At the r2SCAN meta-GGA level, the Fe-Co-Rh compound Fe3Co4Rh [P4/mmm] shows a CIELAB lightness L* of 80, a redness (a*) of 2, a CIELAB b* of 2 and a chroma (C*_ab) of 3.

According to r²SCAN+rVV10, Ba2BiS3 (barium bismuth sulfide) [Immm] has a CIELAB lightness L* of 60, a redness (a*) of -6, a CIELAB b* of 9 and a chroma (C*_ab) of 11.

According to r2SCAN meta-GGA, the Zr-Ir-Zn-Ga compound ZrIr4Zn2Ga [P4/mmm] has a CIELAB lightness L* of 75, a redness (a*) of -3, a CIELAB b* of -5 and a chroma (C*_ab) of 6.

According to r2SCAN meta-GGA, BaSn2 [P63/mmc] has a CIELAB lightness L* of 75, a redness (a*) of -1, a CIELAB b* of -2 and a chroma (C*_ab) of 2.

According to r2SCAN meta-GGA, Sm2CdGe2 (samarium cadmium germanide) [P4/mbm] has a CIELAB lightness L* of 76, a redness (a*) of 0.00, a CIELAB b* of 0.00 and a chroma (C*_ab) of 0.00.

According to r2SCAN meta-GGA, PdGaSb (palladium gallium antimonide) [F-43m] has a CIELAB lightness L* of 81, a redness (a*) of -3, a CIELAB b* of -5 and a chroma (C*_ab) of 6.

According to r2SCAN meta-GGA, Nb3Al2C (niobium aluminum carbide) [P4132] has a CIELAB lightness L* of 78, a redness (a*) of 2, a CIELAB b* of 4 and a chroma (C*_ab) of 5.

At the r2SCAN meta-GGA level, Ni2Zn [P-3m1] shows a CIELAB lightness L* of 82, a redness (a*) of 0.00, a CIELAB b* of 8 and a chroma (C*_ab) of 8.

According to r2SCAN meta-GGA, Rb2Mo9S11 (rubidium molybdenum sulfide) [R-3c] has a CIELAB lightness L* of 67, a redness (a*) of -4, a CIELAB b* of 0.00 and a chroma (C*_ab) of 4.

At the r²SCAN+rVV10 level, BaYTe2 [R-3m] shows a CIELAB lightness L* of 40, a redness (a*) of 0.00, a CIELAB b* of -21 and a chroma (C*_ab) of 21.

At the r2SCAN meta-GGA level, the La-Zn-In compound La2Zn5In3 [Ibam] shows a CIELAB lightness L* of 79, a redness (a*) of 3, a CIELAB b* of 0.00 and a chroma (C*_ab) of 3.

At the r2SCAN meta-GGA level, TiFeRhGe (titanium iron rhodium germanide) [F-43m] shows a CIELAB lightness L* of 74, a redness (a*) of 3, a CIELAB b* of -7 and a chroma (C*_ab) of 8.

According to r2SCAN meta-GGA, the Sc-Pd-Cu compound Sc3Pd4Cu [R-3m] has a CIELAB lightness L* of 69, a redness (a*) of 1, a CIELAB b* of 4 and a chroma (C*_ab) of 4.

At the r2SCAN meta-GGA level, the Y-Au-Ga compound YAu2Ga [P63/mmc] shows a CIELAB lightness L* of 72, a redness (a*) of 3, a CIELAB b* of 2 and a chroma (C*_ab) of 4.

At the r2SCAN meta-GGA level, Ba2SrB18 (barium strontium boride) [P4/mmm] shows a CIELAB lightness L* of 63, a redness (a*) of 0.00, a CIELAB b* of 1 and a chroma (C*_ab) of 1.

At the r²SCAN+rVV10 level, ZnAlSn2As4 (zinc aluminum tin arsenide) [I-42m] shows a CIELAB lightness L* of 64, a redness (a*) of -5, a CIELAB b* of -5 and a chroma (C*_ab) of 7.

At the r2SCAN meta-GGA level, Ni9InGa2 [P4/mmm] shows a CIELAB lightness L* of 86, a redness (a*) of -4, a CIELAB b* of 9 and a chroma (C*_ab) of 10.

According to r2SCAN meta-GGA, Sr10Al4Si6O [Immm] has a CIELAB lightness L* of 70, a redness (a*) of 1, a CIELAB b* of 2 and a chroma (C*_ab) of 2.

At the r2SCAN meta-GGA level, Ca2LaAg2 [P4/mbm] shows a CIELAB lightness L* of 81, a redness (a*) of 0.00, a CIELAB b* of 0.00 and a chroma (C*_ab) of 1.

At the r2SCAN meta-GGA level, the Pd-Pt-Cu compound PdPt2Cu9 [P4/mmm] shows a CIELAB lightness L* of 83, a redness (a*) of 2, a CIELAB b* of 5 and a chroma (C*_ab) of 5.

At the r2SCAN meta-GGA level, the Mg-Rh-Pt-Sn compound Mg4RhPtSn2 [P-6m2] shows a CIELAB lightness L* of 76, a redness (a*) of 1, a CIELAB b* of 3 and a chroma (C*_ab) of 4.

According to r2SCAN meta-GGA, the Y-Pt-Al compound YPt4Al3 [R-3m] has a CIELAB lightness L* of 85, a redness (a*) of -3, a CIELAB b* of 7 and a chroma (C*_ab) of 7.

At the r²SCAN+rVV10 level, Ag4Bi3GeTe8 [R-3m] shows a CIELAB lightness L* of 87, a redness (a*) of -2, a CIELAB b* of -2 and a chroma (C*_ab) of 3.

According to r2SCAN meta-GGA, the Mg-In-Ga compound Mg4In4Ga [I4/mmm] has a CIELAB lightness L* of 95, a redness (a*) of 1, a CIELAB b* of -1 and a chroma (C*_ab) of 1.

At the r2SCAN meta-GGA level, the Zr-Zn-In compound Zr3ZnIn [P21/m] shows a CIELAB lightness L* of 77, a redness (a*) of 0.00, a CIELAB b* of 1 and a chroma (C*_ab) of 2.

According to r2SCAN meta-GGA, Ti8PtAu3 [P4/mmm] has a CIELAB lightness L* of 81, a redness (a*) of -3, a CIELAB b* of 2 and a chroma (C*_ab) of 4.

At the r2SCAN meta-GGA level, Ag2Ta2O7 (silver tantalum oxide) [Fd-3m] shows a CIELAB lightness L* of 36, a redness (a*) of 1, a CIELAB b* of -9 and a chroma (C*_ab) of 9.

At the r2SCAN meta-GGA level, the La-Mg-Pd-In compound La3Mg3Pd2In [P-62m] shows a CIELAB lightness L* of 82, a redness (a*) of -2, a CIELAB b* of 9 and a chroma (C*_ab) of 9.

At the r²SCAN+rVV10 level, ZnTe5 (zinc telluride) [Cmmm] shows a CIELAB lightness L* of 90, a redness (a*) of 1, a CIELAB b* of 7 and a chroma (C*_ab) of 7.

According to r2SCAN meta-GGA, SrCrNiAs2 (strontium chromium nickel arsenide) [I-4m2] has a CIELAB lightness L* of 69, a redness (a*) of -2, a CIELAB b* of 2 and a chroma (C*_ab) of 3.

According to r2SCAN meta-GGA, Ba2Au6InGe (barium gold indium germanide) [C2/m] has a CIELAB lightness L* of 81, a redness (a*) of 1, a CIELAB b* of 2 and a chroma (C*_ab) of 2.

At the r2SCAN meta-GGA level, Ba3InSb2O9 [P-3m1] shows a CIELAB lightness L* of 29, a redness (a*) of 13, a CIELAB b* of -4 and a chroma (C*_ab) of 13.